Calculated properties

crystal, symmetry, functional, result
C12H24N3O12Sm, R3, r²SCAN+rVV10, distance between the nearest hydrogen and oxygen atoms 0.99 Å; distance between the nearest nitrogen and hydrogen atoms 1.02 Å; distance between the nearest hydrogen and carbon atoms 1.09 Å; distance between the nearest carbon and oxygen atoms 1.25 Å; distance between the nearest samarium and oxygen atoms 2.37 Å
AgPaCl6, C2/m, r²SCAN+rVV10, distance between the nearest protactinium and chlorine atoms 2.54 Å; distance between the nearest silver and chlorine atoms 2.68 Å
Tl3ScSe3, P21/m, r²SCAN+rVV10, distance between the nearest scandium and selenium atoms 2.70 Å; distance between the nearest thallium and selenium atoms 2.98 Å
Na5PuO6, C2/m, r²SCAN, distance between the nearest plutonium and oxygen atoms 1.98 Å; distance between the nearest sodium and oxygen atoms 2.32 Å
Y3Fe2Si3, Cmcm, r²SCAN, distance between the nearest iron and silicon atoms 2.38 Å; distance between the nearest yttrium and silicon atoms 2.91 Å
La2Rh3SnGe4, P-4m2, r²SCAN, distance between the nearest rhodium and germanium atoms 2.41 Å; distance between the nearest tin and germanium atoms 2.71 Å; distance between the nearest lanthanum and germanium atoms 3.28 Å
K2PtPuO6, Fm-3m, r²SCAN, distance between the nearest platinum and oxygen atoms 2.01 Å; distance between the nearest plutonium and oxygen atoms 2.06 Å; distance between the nearest potassium and oxygen atoms 2.88 Å
CuPt3O6, Cmmm, r²SCAN+U, distance between the nearest platinum and oxygen atoms 1.96 Å; distance between the nearest copper and oxygen atoms 2.15 Å
C5H5N3O, P21/c, r²SCAN+rVV10, distance between the nearest hydrogen and nitrogen atoms 1.02 Å; distance between the nearest carbon and hydrogen atoms 1.08 Å; distance between the nearest carbon and oxygen atoms 1.24 Å; distance between the nearest carbon and nitrogen atoms 1.33 Å
TlFeO2Br2, Pmm2, r²SCAN+U+rVV10, distance between the nearest iron and oxygen atoms 2.00 Å; distance between the nearest thallium and oxygen atoms 2.14 Å; distance between the nearest iron and bromine atoms 2.57 Å; distance between the nearest thallium and bromine atoms 2.70 Å
TlSrUBr6, P-31c, r²SCAN+U, distance between the nearest uranium and bromine atoms 2.93 Å; distance between the nearest strontium and bromine atoms 3.05 Å; distance between the nearest thallium and bromine atoms 3.35 Å
CrAu6In, P4/mmm, r²SCAN, first-neighbor distance r(Au–Au) 2.88 Å; distance between the nearest chromium and gold atoms 2.88 Å; distance between the nearest gold and indium atoms 2.93 Å
hexagonal Y2Fe17, P63/mmc, r²SCAN, first-neighbor distance r(Fe–Fe) 2.37 Å; distance between the nearest yttrium and iron atoms 2.94 Å
InNbF6, R-3, r²SCAN, distance between the nearest niobium and fluorine atoms 1.91 Å; distance between the nearest indium and fluorine atoms 2.75 Å
Cu2AuF8, P-1, r²SCAN+U+rVV10, distance between the nearest copper and fluorine atoms 1.88 Å; distance between the nearest gold and fluorine atoms 1.94 Å
Ca3PdSb3, C2/m, r²SCAN+rVV10, distance between the nearest palladium and antimony atoms 2.67 Å; first-neighbor distance r(Sb–Sb) 3.02 Å; distance between the nearest calcium and antimony atoms 3.11 Å; distance between the nearest calcium and palladium atoms 3.17 Å
P, Imma, r²SCAN, first-neighbor distance r(P–P) 2.25 Å
Na2V(SO4)F3, P-1, r²SCAN+U, distance between the nearest sulfur and oxygen atoms 1.46 Å; distance between the nearest vanadium and fluorine atoms 1.90 Å; distance between the nearest sodium and fluorine atoms 2.26 Å
Ca3Ni2O7, Cmc21, r²SCAN+U, distance between the nearest nickel and oxygen atoms 1.88 Å; distance between the nearest calcium and oxygen atoms 2.25 Å
TlAgPSe3, P21/c, r²SCAN+rVV10, distance between the nearest phosphorus and selenium atoms 2.18 Å; distance between the nearest silver and selenium atoms 2.61 Å; distance between the nearest thallium and selenium atoms 3.11 Å
NaAu(CN3S2)2·3H2O, P-1, r²SCAN+rVV10, distance between the nearest sodium and oxygen atoms 2.39 Å
NaCu3MnS4, P-43m, r²SCAN, distance between the nearest manganese and sulfur atoms 2.22 Å; distance between the nearest copper and sulfur atoms 2.35 Å; distance between the nearest sodium and sulfur atoms 2.61 Å
TiTa2Sb, P42/mmc, r²SCAN, first-neighbor distance r(Ti–Ti) 2.59 Å; first-neighbor distance r(Ta–Ta) 2.64 Å; distance between the nearest tantalum and antimony atoms 2.91 Å
Sr2RhAl2, R-3m, r²SCAN, distance between the nearest rhodium and aluminum atoms 2.53 Å; distance between the nearest strontium and aluminum atoms 3.28 Å